{"formula": "La5Pb3Br", "sg": "No. 193", "xc": "DFT-PBE", "unit cell volume [Å³]": 588.6, "number of formula units Z": 2}
{"formula": "In5GaPAs5", "sg": "No. 8", "xc": "DFT-PBE", "cell volume V (24 atoms) [Å³]": 673.6, "volume per atom [Å³]": 28.07}
{"formula": "LiZnN (lithium zinc nitride)", "sg": "No. 216", "xc": "PET-MAD-S 1.6 (machine-learned potential)", "conventional cell volume (12 atoms) [Å³]": 115.6, "volume per atom [Å³]": 9.634}
{"formula": "GaAlP2", "sg": "No. 156", "xc": "DFT-PBEsol", "cell volume V [Å³]": 243.5, "number of formula units Z": 3}
{"formula": "VMoBr6", "sg": "No. 84", "xc": "DFT (r2SCAN)", "volume of the unit cell [Å³]": 509.6, "number of atoms in the cell": 16}
{"formula": "Ag2GeTe2O", "sg": "No. 36", "xc": "hybrid DFT (HSE06)", "volume of the conventional unit cell [Å³]": 646.6, "number of formula units Z": 4}
{"formula": "SrCa2Tl4O9", "sg": "No. 155", "xc": "DFT-PBEsol", "cell volume V (hexagonal axes, 48 atoms) [Å³]": 733.4}
{"formula": "Au3Al", "sg": "No. 221", "xc": "EAM (force field)", "cell volume [Å³]": 67.85, "number of atoms in the cell": 4}
{"formula": "LuVO4", "sg": "Cmcm", "xc": "r²SCAN+rVV10", "unit cell volume (Z = 4) [Å³]": 337.1}
{"formula": "Sc2O2(TeO3)", "sg": "No. 14", "xc": "DFT (r2SCAN)", "volume of the unit cell (Z = 4) [Å³]": 443.5}
{"formula": "tetragonal zirconium trialuminide", "xc": "DFT (r2SCAN)", "cell volume V [Å³]": 275.7, "number of formula units Z": 4}
{"formula": "RbVCl6", "sg": "No. 148", "xc": "DFT (r2SCAN)", "cell volume (hexagonal axes) [Å³]": 633.0, "number of atoms in the cell": 24}
{"formula": "CdCl2 (cadmium chloride)", "sg": "No. 166", "xc": "PBE+D3", "unit cell volume (hexagonal axes, 9 atoms) [Å³]": 226.3}
{"formula": "P2O3 (phosphorus trioxide)", "sg": "No. 56", "xc": "PET-OMAD-S+D3(BJ) (machine-learned potential)", "remark": "doubtful: it relaxed to a cell whose proportions differ from the given one's by over 8%", "volume of the conventional unit cell [Å³]": 259.0, "number of atoms in the cell": 20}
{"formula": "CuAg", "sg": "No. 221", "xc": "DFT-PBEsol", "unit-cell volume [Å³]": 28.00, "number of formula units Z": 1, "volume per atom [Å³]": 14.00}
{"formula": "Mg3AgCu2", "sg": "No. 164", "xc": "DFT (r2SCAN)", "volume of the unit cell (Z = 1) [Å³]": 97.01, "volume per atom [Å³]": 16.17}